W2Mo2S7Se [Pm, #6]; r2SCAN+D3(BJ); volume of the conventional unit cell 219.0 Å³; number of formula units Z 1; volume per atom 18.25 Å³
AlNH2 [Cm]; PBEsol+D3; volume of the conventional unit cell (Z = 2) 74.48 Å³
BiNiO3 [P4mm]; PBE; volume of the conventional unit cell 58.96 Å³; number of atoms in the cell 5
potassium aluminum zirconium oxide (KAlZr2O6) [P4/mmm, #123]; PBEsol; volume of the conventional unit cell 133.8 Å³; number of formula units Z 1; volume per atom 13.38 Å³
intermetallic MnCoAl2 [P4/mmm, #123]; PBEsol; volume of the conventional unit cell 47.08 Å³; number of formula units Z 1; volume per atom 11.77 Å³
GeSi4C4Sn [I-4, #82]; r²SCAN; volume of the conventional unit cell (20 atoms) 262.4 Å³
TiMoCN [P-3m1, #164]; PET-OMat-S (machine-learned potential); volume of the conventional unit cell (Z = 2) 81.63 Å³
cesium metavanadate [Pbcm, #57]; revPBE+D3; volume of the conventional unit cell (20 atoms) 401.8 Å³
CsScPBr [R3m, #160]; r²SCAN; volume of the conventional unit cell (hexagonal axes) 359.0 Å³; number of atoms in the cell 12
vanadium monoxide [Pmmn, #59]; r²SCAN; volume of the conventional unit cell (4 atoms) 38.88 Å³; volume per atom 9.720 Å³
NbSTe [R3m, #160]; PBE+D3(BJ); volume of the conventional unit cell (hexagonal axes) 195.2 Å³; number of atoms in the cell 9
zinc blende aluminum phosphide [F-43m, #216]; SevenNet-0 (machine-learned potential); volume of the conventional unit cell (8 atoms) 166.7 Å³